Calculated properties

Formula & Space group & Functional & Result \\
\hline
orthorhombic Zn2SnGeN4 & Pmn2_1 & r2SCAN+rVV10 & conventional cell volume 196.5 Å³; number of formula units Z 2 \\
orthorhombic CsOCN & Ima2 & r2SCAN & cell volume (16 atoms) 341.3 Å³ \\
rhombohedral RbK7ZnSn & R3m & r2SCAN & cell volume V (hexagonal axes, 30 atoms) 1928 Å³ \\
Ba2WO5 & Pnma & PET-MAD-S 1.6 (machine-learned potential) & unit cell volume (32 atoms) 490.2 Å³ \\
tetragonal CsRbH2Cl4 & I422 & PBEsol & unit cell volume 441.6 Å³; number of atoms in the cell 16 \\
SnPtS2Se2 & Pm & SevenNet-l3i5+D3(BJ) (machine-learned potential) & unit-cell volume (Z = 1) 127.4 Å³ \\
tetragonal CaRhGa3 & I4mm & PET-OMAD-S (machine-learned potential) & volume of the conventional unit cell (Z = 2) 187.5 Å³ \\
triclinic Pb2SnC6N3H24I7Br2 & P1 & optB86b-vdW & unit-cell volume 769.9 Å³; number of formula units Z 1 \\